Computed values

When HfRuIrGa (No. 216) is calculated with rSCAN, the volume of the unit cell is 244.3 Å³, the number of formula units Z is 4 and the volume per atom is 15.27 Å³.